{"compound": "TaPd6Cu", "space_group": "P4/mmm, #123", "method": "r²SCAN", "mean Bader charge (Ta) [e]": 1.68, "mean Bader charge (Pd) [e]": -0.32, "mean Bader charge (Cu) [e]": 0.24}
{"compound": "K3FeAs2", "space_group": "Ibam", "method": "r²SCAN+rVV10", "mean Bader charge (K) [e]": 0.73, "mean Bader charge (Fe) [e]": 0.68, "mean Bader charge (As) [e]": -1.44}
{"compound": "C6H11BrO2", "space_group": "P21/c, #14", "method": "r²SCAN+rVV10", "mean Bader charge (C) [e]": 0.29, "mean Bader charge (H) [e]": 0.09, "mean Bader charge (O) [e]": -1.24, "mean Bader charge (Br) [e]": -0.20}
{"compound": "CuGa5", "space_group": "Cmmm, #65", "method": "r²SCAN", "mean Bader charge (Cu) [e]": -0.25, "mean Bader charge (Ga) [e]": 0.05}
{"compound": "Pd2SbTe2", "space_group": "C2/m, #12", "method": "r²SCAN", "mean Bader charge (Pd) [e]": -0.26, "mean Bader charge (Sb) [e]": 0.46, "mean Bader charge (Te) [e]": 0.03}
{"compound": "La2MgNi3Sn4", "space_group": "P-4m2, #115", "method": "r²SCAN", "mean Bader charge (La) [e]": 1.50, "mean Bader charge (Mg) [e]": 1.51, "mean Bader charge (Ni) [e]": -0.65, "mean Bader charge (Sn) [e]": -0.64}
{"compound": "elpasolite Na2LiAlH6", "method": "r²SCAN", "mean Bader charge (Na) [e]": 0.88, "mean Bader charge (Li) [e]": 0.87, "mean Bader charge (Al) [e]": 2.36, "mean Bader charge (H) [e]": -0.83}
{"compound": "LaPt2GaSi", "space_group": "P4/nmm, #129", "method": "r²SCAN", "mean Bader charge (La) [e]": 1.66, "mean Bader charge (Pt) [e]": -1.43, "mean Bader charge (Ga) [e]": 0.36, "mean Bader charge (Si) [e]": 0.84}
{"compound": "Co5NiAl6", "space_group": "Cmmm, #65", "method": "r²SCAN", "mean Bader charge (Co) [e]": -2.02, "mean Bader charge (Ni) [e]": -1.83, "mean Bader charge (Al) [e]": 1.99}
{"compound": "BaAu3Ga2", "space_group": "Cmcm", "method": "r²SCAN", "mean Bader charge (Ba) [e]": 1.36, "mean Bader charge (Au) [e]": -0.81, "mean Bader charge (Ga) [e]": 0.53}
{"compound": "C12H12Br4N2O4", "space_group": "C2/c, #15", "method": "r²SCAN+rVV10", "mean Bader charge (C) [e]": 0.55, "mean Bader charge (H) [e]": 0.07, "mean Bader charge (O) [e]": -1.20, "mean Bader charge (N) [e]": -1.26, "mean Bader charge (Br) [e]": -0.03}
{"compound": "La3Pt8In", "space_group": "R3m, #160", "method": "r²SCAN", "mean Bader charge (La) [e]": 1.59, "mean Bader charge (Pt) [e]": -0.66, "mean Bader charge (In) [e]": 0.56}
{"compound": "Ca2B5", "space_group": "C2/c", "method": "r²SCAN", "mean Bader charge (Ca) [e]": 1.35, "mean Bader charge (B) [e]": -0.54}
{"compound": "CuP2", "space_group": "Pna21", "method": "r²SCAN", "mean Bader charge (Cu) [e]": 0.31, "mean Bader charge (P) [e]": -0.16}
{"compound": "AcNiIrO6", "space_group": "P312, #149", "method": "r²SCAN+U", "mean Bader charge (Ni) [e]": 1.48, "mean Bader charge (Ac) [e]": 2.42, "mean Bader charge (Ir) [e]": 2.29, "mean Bader charge (O) [e]": -1.03}
{"compound": "BaCoP", "space_group": "P4/nmm, #129", "method": "r²SCAN+rVV10", "mean Bader charge (Ba) [e]": 0.91, "mean Bader charge (Co) [e]": 0.11, "mean Bader charge (P) [e]": -1.02}
{"compound": "Cs3SrCd2Br9", "space_group": "P-3m1", "method": "r²SCAN+rVV10", "mean Bader charge (Cs) [e]": 0.87, "mean Bader charge (Sr) [e]": 1.56, "mean Bader charge (Cd) [e]": 1.11, "mean Bader charge (Br) [e]": -0.71}
{"compound": "iron(III) phosphinate (Fe(H2PO2)3)", "space_group": "R-3, #148", "method": "r²SCAN+rVV10", "mean Bader charge (Fe) [e]": 2.01, "mean Bader charge (H) [e]": -0.56, "mean Bader charge (P) [e]": 3.42, "mean Bader charge (O) [e]": -1.49}
{"compound": "ScZr2Ir4Zn", "space_group": "R-3m, #166", "method": "r²SCAN", "mean Bader charge (Sc) [e]": 1.64, "mean Bader charge (Zr) [e]": 1.80, "mean Bader charge (Ir) [e]": -1.42, "mean Bader charge (Zn) [e]": 0.43}
{"compound": "RbPdPuTe3", "space_group": "P21/m, #11", "method": "r²SCAN+rVV10", "mean Bader charge (Rb) [e]": 0.79, "mean Bader charge (Pd) [e]": -0.21, "mean Bader charge (Pu) [e]": 1.59, "mean Bader charge (Te) [e]": -0.72}
{"compound": "Ti2FeIr2CuIn2", "space_group": "P-4m2, #115", "method": "r²SCAN", "mean Bader charge (Ti) [e]": 1.45, "mean Bader charge (Fe) [e]": -0.06, "mean Bader charge (Ir) [e]": -1.71, "mean Bader charge (Cu) [e]": -0.23, "mean Bader charge (In) [e]": 0.41}
{"compound": "Y4RuSe3", "space_group": "Cmmm, #65", "method": "r²SCAN", "mean Bader charge (Y) [e]": 1.70, "mean Bader charge (Ru) [e]": -2.32, "mean Bader charge (Se) [e]": -1.50}
{"compound": "NpBr3", "space_group": "P63/m", "method": "r²SCAN+U", "mean Bader charge (Np) [e]": 2.01, "mean Bader charge (Br) [e]": -0.67}
{"compound": "ErAl2Ge2", "space_group": "P-3m1", "method": "r²SCAN", "mean Bader charge (Er) [e]": 1.57, "mean Bader charge (Al) [e]": 1.73, "mean Bader charge (Ge) [e]": -2.51}